Crystal & Symmetry & System & Functional & Remark & Result \\
\hline
CuSrSi3 & I4mm, no. 107 & - & DFT (r2SCAN) & - & principal EFG component Vzz at the Sr site 1.88 ×10²¹ V/m²; quadrupole asymmetry parameter for strontium 0.00; Sr quadrupolar coupling magnitude 13.8 MHz; highest Sr NQR frequency 2.31 MHz; principal EFG component Vzz at the Cu site -1.30 ×10²¹ V/m²; quadrupole asymmetry parameter for copper 0.00 \\
scheelite-type WCaO4 & - & uniaxial [001] strain of +2%, laterally clamped & optB88-vdW & - & total energy per atom referenced to zero strain 2.024 meV per atom; uniaxial stress (tension positive) 2.400 GPa \\
La3BeAlS7 & P63 & Li on Be's site & r2SCAN with HSE06 band edges & - & emission FWHM at 300 K for electron capture in charge state 0 0.48 eV \\
CdAg2GeTe4 & I-42m, no. 121 & - & hybrid DFT (HSE06) & - & calculated Eg 0.56 eV \\
In3HfSc2 & P4/mmm, no. 123 & (110)-oriented surface, film 8.9 angstroms in thickness & DFT-PBEsol & - & DOS within ~0.2 eV of EF 0.989 states/eV per atom \\
PdCrP & P-62m, no. 189 & (10-10)-oriented surface, film 16.4 angstroms in thickness & hybrid DFT (HSE06) & - & calculated Eg 0.00 eV \\
Mg2Pd2Zn3 & C2/m & - & DFT (r2SCAN) & - & real part of the dielectric function at 633 nm -17; imaginary part of the dielectric function at 633 nm 8.9 \\
MnOF2 & P4/mmm, no. 123 & - & DFT-PBEsol & - & atomic volume 12.8 Å³/atom \\
V4Cr2S9 & C2/c, no. 15 & - & DFT (r2SCAN) & - & ρλ along the worst axis 150 ×10⁻¹⁶ Ω m²; charge-current spin polarization Pj 100 % \\
AgRb3Cs2Cl6 & C2/m, no. 12 & - & r2SCAN+rVV10 shifted to the HSE06 gap & - & direct absorption edge (α = 1 μm⁻¹) 5.86 eV; calculated blueshift of the absorption onset from the bandgap 1.17 eV; direct absorption edge (α = 10 μm⁻¹) 6.37 eV; α_dir(589 nm) 0.00 per μm; photovoltaic efficiency limit of a 0.5 μm film from direct optical transitions 0.0 % \\
K2Ti2O3Se2 & C2/m & - & DFT (r2SCAN) & - & electron DOS mass mde 6.5 m₀; 300 K effective density of conduction-band states NC 4.2e+20 cm^-3; energy separation to the next conduction band 0.27 eV; hole effective mass mp* 1.3 m₀; hole density-of-states effective mass 2.2 m₀; effective density of states in the valence band at 300 K 8.3e+19 cm^-3 \\
TiCl3 & C2/c, no. 15 & - & r2SCAN+U+rVV10 & - & C46 -1.4 GPa \\
4H-SiC & - & F–Mg defect pair (F_C–Mg_Si) & DFT (r2SCAN) & at or just beyond a band edge in HSE06 & (+/2+) thermodynamic transition level above the valence band edge -0.27 eV \\
PbI2(0001) [P63mc] [4H polytype]/InSb(111)A [F-43m] interface & - & - & r2SCAN+rVV10 & - & work of separation 0.251 J/m2; shortest nearest-neighbor distance across the interface 3.47 Å; interface dipole barrier -0.186 eV \\
Al2BaGeS6 & P1, no. 1 & conduction electrons & HSE06 + spin-orbit coupling & - & thermopower at 600 K for a doping level of 1e+18 cm⁻³ -709 μV/K; thermopower at 600 K for a doping level of 1e+19 cm⁻³ -511 μV/K; thermopower at 600 K for a doping level of 1e+20 cm⁻³ -315 μV/K; thermopower at 600 K for a doping level of 1e+21 cm⁻³ -128 μV/K \\
ordered Ba0.5Sr0.5Zn2 & Imm2, no. 44 & - & DFT (r2SCAN) & - & C11 59.8 GPa; C12 20.1 GPa; C13 31.1 GPa; C22 66.0 GPa; C23 24.2 GPa; C33 43.7 GPa \\
VFeBiO5 & P-1, no. 2 & - & r2SCAN+U & - & energy above the convex hull 0.0 meV per atom; density 5.94 g/cc; formation enthalpy with spin-orbit coupling -1.867 eV atom⁻¹ \\
Al2PdBaO5 & Pc, no. 7 & - & DFT (r2SCAN) & - & density 4.81 g/cc; decomposition energy (negative if stable) 68 meV per atom; cohesive energy 5.71 eV atom⁻¹ \\
GePoO4 & I41/amd, no. 141 & - & DFT (r2SCAN) & - & principal EFG component Vzz at the Ge site -6.56 ×10²¹ V/m²; quadrupole asymmetry parameter for germanium 0.00; Ge quadrupolar coupling magnitude 31.1 MHz; highest Ge NQR frequency 5.18 MHz; principal EFG component Vzz at the Po site -7.41 ×10²¹ V/m²; quadrupole asymmetry parameter for polonium 0.00 \\
MgHg2PbTe4 & I-4, no. 82 & in the CdHg2MgTe4 lattice & DD-RSH-CAM+SOC & - & calculated Eg 1.28 eV \\
Ta2BaO6 & Pbam, no. 55 & (100)-oriented surface, outermost layer O, subsurface O and O, from the bulk band edges & hybrid DFT (HSE06) & - & surface ionization potential 7.12 eV \\
ZrSn2O6 & P-31m & - & DD-r2SCANH with spin-orbit coupling & - & lowest direct band-to-band transition energy minus band gap in DD-r2SCANH 0.00 eV \\
Mo2WTe6 & P3m1, no. 156 & - & r2SCAN and r2SCAN+rVV10 & - & ordinary refractive index 4.214; n (E ∥ c) 2.630 \\
Pt2RhCr & I-4m2, no. 119 & - & DFT (r2SCAN) & - & plasma frequency ωp 4.64 eV; root-mean-square Fermi velocity 3.46 ×10⁵ m/s; resistivity–mean free path product (ρλ) 8.81 ×10⁻¹⁶ Ω m²; minimum plasma energy ħω_p 3.60 eV; highest plasma frequency ωp in any direction 5.08 eV; product of resistivity and electron mean free path along the most favourable axis 7.57 ×10⁻¹⁶ Ω m² \\
ScYRb2Se3S & Pm, no. 6 & - & DFT-PBEsol & doubtful & electron band mass 0.59 m₀ \\
Rh4Zr4SbAs3 & P-43m, no. 215 & - & DFT-PBEsol & - & enthalpy of formation -1.02 eV atom⁻¹ \\
Sn3Ag4Ba2Ge & Amm2, no. 38 & - & DFT-PBEsol & - & DOS within ~0.4 eV of EF 0.375 states/eV per atom; arithmetic mean of the Voigt and Reuss shear moduli 28.66 GPa; Hill Young's modulus EH 74.29 GPa; highest phonon frequency at q = 0 for the cell used in the calculation 200.4 cm-1; BaAg2Sn2–BaAg2Ge2 mixing energy (I4/mmm endmembers as reference) -4.965 meV per atom; Poisson's ratio (Hill) 0.296 \\
ScBiSn2Se2S3 & Cm, no. 8 & (001) biaxial strain, ε∥ = +3.6%, ε⊥ = 0 & DFT-PBEsol & - & calculated minimum direct band gap 0.529 eV \\
TiGaSbO6 & P42nm, no. 102 & - & DFT (r2SCAN) & - & energy above the convex hull 12 meV per atom; cohesive energy 5.31 eV atom⁻¹; density 5.81 g/cc; formation enthalpy with spin-orbit coupling -2.291 eV atom⁻¹ \\
gamma-InSe & - & - & DFT (LDA) & - & frequency of the lowest Γ-point optical mode (negative values denote imaginary frequencies) 39.34 cm-1 \\
Ti6O & P-31c, no. 163 & neutral O vacancy (V_O), O-rich chemical potentials & DFT (r2SCAN) & - & formation energy 6.47 eV \\
TiS3 & P21/m, no. 11 & Rh dopant on a S site (Rh_S) (site 2 of 3), 1 of 24 replaced & HSE06+D3(BJ) & doubtful: it includes the strain energy of another functional's geometry & substitutional energy 1.69 eV \\